DFT results

Zr2Ru6B [Fm-3m] by r2SCAN → G-modulus 105 GPa, Young's modulus E 277 GPa, transverse contraction ratio 0.32, crystal density 10.3 g/cm3, bulk modulus (K) 250 GPa, A$_{U}$ 0.25
Mg$_{4}$In$_{3}$Sn [Pmma, #51] by r2SCAN → shortest Mg–In bond length 3.11 angstrom, shortest Mg–Sn bond length 3.14 angstrom
RbZn$_{3}$F$_{9}$ [P6/mmm, #191] by r2SCAN → daylight transmission at 10 nm thickness 88 %, hyperbolic bandwidth 0.00 eV, mean interband ε″ (800–2500 nm) 2.8
rhombohedral BiAlO$_{3}$ [R3c, #161], uniaxial strain ∥ [11$\bar{2}$0]: +2.4%, transverse dimensions constant by HSE06 → nearest-neighbor distance averaged over all atoms 1.950 angstrom, minimum first-shell coordination distance d$_{min}$ of O 1.871 angstrom, longest O–neighbour distance in the first coordination sphere 2.020 angstrom
Fm-3m Au(111) on Fm-3m NiSi2(111) by r2SCAN+rVV10 → W$_{sep}$ 2.25 J/m², shortest interatomic distance across the interface 2.40 angstrom, ΔΦ (Au relative to NiSi$_{2}$) 0.660 eV
LaCm(PO$_{4}$)$_{2}$ [I$\bar{4}$m2, #119] by r2SCAN → electron density-of-states effective mass 37 m_0, conduction band effective density of states N$_{c}$ at 300 K 5.5e+21 per cm³, ΔE to next CB (same spin) 0.00 eV, separation between E$_{c}$↑ and E$_{c}$↓ 0.81 eV, hole eff. mass 11 m_0, effective hole mass for density of states calculations 12 m_0
cubic spinel ZnIn$_{2}$O$_{4}$ by HSEsol → theoretical smallest valence-to-conduction band separation at the same k-point 3.01 eV, crystal density 6.89 g/cm3, E$_{compound}$ − E$_{competing}$ phases 32 meV per atom
BaMn$_{2}$Se$_{3}$ [Cmcm, #63] by r2SCAN+rVV10 → largest magnetic moment from the spin density integrated over an atomic sphere 4.40 μB, energy by which the best altermagnetic configuration is favored over the best non-altermagnetic one -45 meV per magnetic atom
Na3Mg(CO3)2Cl [Fd-3] by r2SCAN → unsigned quadrupole coupling constant (QCC) of O 7.87 MHz, O NQR frequency ν$_{NQR}$ (highest line) 2.09 MHz, V$_{zz}$(Cl) 0.75 ×10²¹ V/m², asymmetry parameter η of the Cl EFG tensor 0.00, unsigned quadrupole coupling constant (QCC) of Cl 1.49 MHz, Cl NQR frequency ν$_{NQR}$ (highest line) 0.743 MHz
AgZnAlF$_{6}$ [P$\bar{3}$1c, #163], evaluated at temperature T = 300 K by r2SCAN → percentage ratio of third-order to harmonic forces under classical thermal sampling 19, 100 × τ$_{4ph}$⁻¹/τ$_{total}$⁻¹ for heat-carrying modes 16, tunnelling contribution as a percentage of thermal conductivity 21
CsRbAg2HfSe4 [P2], Ta substituting for Hf, 1 in 4 by r2SCAN → theoretical maximum gap around the Fermi energy 1.825 eV, theoretical HOMO-LUMO energy gap ΔE$_{HL}$ 0.159 eV
Cs$_{3}$RbSe$_{2}$ [P$\bar{4}$m2, #115], using the Cs$_{3}$RbS$_{2}$ cell parameters by HSE06 → nearest-neighbor distance averaged over all atoms 3.489 angstrom, mean distance d$_{avg}$ of the 8 nearest atoms from the Se site 3.499 angstrom
MgAg$_{4}$Sn [C2/m, #12] by r2SCAN → elastic stiffness C11 120 GPa, elastic stiffness C12 73.2 GPa, elastic stiffness C13 56.2 GPa, elastic stiffness C22 99.0 GPa, elastic stiffness C23 75.7 GPa, elastic stiffness C33 112 GPa
BaCuTe$_{2}$Se$_{4}$ [I$\bar{4}$2m, #121] by r2SCAN+rVV10 → λ$_{dip}$ (reflectance) 410 nm, dip reflectance 28 %
Be$_{5}$STe$_{4}$ [R3m, #160], under biaxial strain of +1% in the (10$\bar{1}$0) plane by r2SCAN → lowest optical phonon frequency at Γ (imaginary shown as negative) 49.50 cm^-1
BaPtZnGe2 [I-4m2] by HSE06 → lowest optical phonon frequency at Γ (imaginary shown as negative) 13.22 cm^-1
Ag$_{26}$CuF$_{27}$ [Fm$\bar{3}$m, #225] by HSE06 → theoretical bandgap energy 0.00 eV
MgNiIrSn [F$\bar{4}$3m, #216] by r2SCAN → density of states at the Fermi energy 0.58 per eV per atom
Na3ClBr2 [P-3m1] by PBEsol → elastic tensor component C$_{13}$ 16.43 GPa, elastic tensor component C$_{33}$ 36.35 GPa, elastic tensor component C$_{44}$ 16.41 GPa, Poisson's ratio (Hill) 0.261, longitudinal wave velocity of the polycrystalline aggregate 3.705 km s⁻¹, speed of sound (shear waves, polycrystal) 2.107 km s⁻¹
Ca5GeSb2 [Pnma] by r2SCAN+rVV10 → formation enthalpy -1.06 eV atom⁻¹
Nd$_{2}$O$_{2}$Te [I4/mmm, #139], electrons as charge carriers by r2SCAN + spin-orbit coupling → peak relaxation-time-normalized power factor at 300 K 16 ×10¹⁰ W/(m K² s), peak relaxation-time-normalized power factor at 600 K 30 ×10¹⁰ W/(m K² s), peak relaxation-time-normalized power factor at 900 K 44 ×10¹⁰ W/(m K² s)
W$_{6}$Mo$_{2}$Cr [Fmmm, #69] by r2SCAN → partial DOS of W 5d states at E$_{F}$ per eV and W atom 0.36, partial DOS of Mo 4d states at E$_{F}$ per eV and Mo atom 0.37, partial DOS of Cr 3d states at E$_{F}$ per eV and Cr atom 0.73
scheelite LaNbO$_{4}$, electrons as charge carriers by r2SCAN + spin-orbit coupling → Seebeck coefficient at 300 K and a carrier concentration of 1e+18 cm⁻³ -753 uV/K, Seebeck coefficient at 300 K and a carrier concentration of 1e+19 cm⁻³ -554 uV/K, Seebeck coefficient at 300 K and a carrier concentration of 1e+20 cm⁻³ -356 uV/K, Seebeck coefficient at 300 K and a carrier concentration of 1e+21 cm⁻³ -161 uV/K
CrMnSi$_{2}$ [P2$_{1}$, #4] by r2SCAN → resistivity × MFP, worst axis 33.7 ×10⁻¹⁶ Ω m², spin polarization P of the electric current -99 %
Cs2LiAsO4 [Cmc21] by r2SCAN → m$_{e}$* 0.45 m_0
Ca$_{2}$GeP$_{2}$ [Cmc2$_{1}$, #36] by r2SCAN shifted to the HSE06 gap → RI at 589 nm (along a) 4.20, b-axis refractive index at 589 nm 4.06, n$_{c}$(589 nm) 3.94
InAl$_{4}$AsSb$_{4}$ [Imm2, #44] by evGW0@PBEsol → theoretical E$_{g}$^dir 1.662 eV
spinel MgRh$_{2}$O$_{4}$ [Fd$\bar{3}$m, #227], temperature: 300 by r2SCAN → highest principal lattice thermal conductivity (LTC) at 300 K from an r2SCAN phonon BTE calculation 55.74 W m⁻¹ K⁻¹, isotopically pure average lattice thermal conductivity at 300 K (r2SCAN, BTE) 56.30 W m⁻¹ K⁻¹, 4-phonon to total scattering rate ratio for heat-carrying modes (phonon BTE, r2SCAN, 300 K) 2.6 %, phonon mean-free-path at a normalised accumulated thermal conductivity of 0.5 at 300 K (Peierls–Boltzmann equation, r²SCAN) 206.5 nm, phononic thermal conductivity κ$_{ph}$ parallel to the crystallographic a axis at 300 K from the BTE at the r2SCAN level 55.74 W m⁻¹ K⁻¹, b-axis κ$_{l}$ at T = 300 K obtained by solving the BTE with the r²SCAN functional 55.74 W m⁻¹ K⁻¹
KBa3RuO6 [R-3c] by r2SCAN shifted to the HSE06 gap → direct-transition absorption onset at α = 1 × 10⁴ cm⁻¹ 2.90 eV, theoretical energy difference ΔE (absorption onset minus band gap) 0.02 eV, direct-transition absorption onset at α = 10 × 10⁴ cm⁻¹ 2.98 eV, direct optical absorption coefficient α at λ = 589 nm 0.00 per μm, theoretical maximum power conversion efficiency of a 0.5 μm thick solar cell from direct absorption 4.0 %
Cd$_{2}$HgCu$_{2}$S$_{5}$ [R3m, #160] by MACE-MPA-0 (machine-learned potential) → VRH shear modulus G 17.15 GPa, polycrystalline Young's modulus (Hill) 46.63 GPa, elastic tensor component C$_{11}$ 78.01 GPa, elastic tensor component C$_{12}$ 43.03 GPa, elastic tensor component C$_{13}$ 38.04 GPa, elastic tensor component C$_{33}$ 107.0 GPa
Zr$_{4}$SnC$_{2}$Te [P$\bar{6}$m2, #187] by r2SCAN → imaginary part of the interband dielectric function at 3 eV 12, imaginary part of the interband dielectric function at 5 eV 11
Ti4ZnAl5 [P4/m] by r2SCAN → elastic stiffness C11 217 GPa, elastic stiffness C12 63.9 GPa, elastic stiffness C13 80.0 GPa, elastic stiffness C33 183 GPa, elastic stiffness C44 118 GPa, elastic stiffness C66 77.3 GPa